Calculated properties

With r²SCANh, we obtain for LiHfO(AsO4) (Pnma) a conventional cell volume (Z = 4) of 399.4 Å³. Calculations on trigonal As2CuYZn (P3m1, no. 156) with hybrid DFT (HSE06) yield a conventional cell volume of 98.55 Å³ and a number of atoms in the cell of 5. With DFT (PBE), we obtain for orthorhombic GaSSeTl (Fmmm, no. 69) a conventional cell volume of 849.5 Å³ and a number of formula units Z of 8. With DFT (r2SCAN), we obtain for monoclinic Hg2O8Pt3 (C2/m, no. 12) a conventional cell volume (26 atoms) of 345.5 Å³. Calculations on monoclinic PRuS (P21/c, no. 14) with DFT (PBEsol) yield a conventional cell volume (12 atoms) of 176.4 Å³. With DFT (PBEsol), we obtain for orthorhombic Ge3Tc2Y3 (Cmcm, no. 63) a conventional cell volume (Z = 4) of 634.9 Å³. With rev-vdW-DF2, we obtain for rhombohedral AlSiTe (R-3m, no. 166) a conventional cell volume (hexagonal axes) of 491.6 Å³, a number of formula units Z of 6 and a volume per atom of 27.31 Å³. Calculations on tetragonal Ir4Mn3 (I4/mmm, no. 139) with DFT (PBEsol) yield a conventional cell volume (Z = 2) of 176.3 Å³. Calculations on Ru2Rh2Co3 (Cm) with PET-OMat-S (machine-learned potential) yield a conventional cell volume (14 atoms) of 180.0 Å³ and a volume per atom of 12.86 Å³. Calculations on Mg4TlAg3 (Im-3m) with DFT (r2SCAN) yield a conventional cell volume (16 atoms) of 306.3 Å³ and a volume per atom of 19.14 Å³. With hybrid DFT (HSE06), we obtain for CsCl-type LaSb (Pm-3m) a conventional cell volume (Z = 1) of 61.84 Å³. Calculations on cubic LuTl (Pm-3m, no. 221) with DFT (r2SCAN) yield a conventional cell volume of 51.08 Å³ and a number of formula units Z of 1.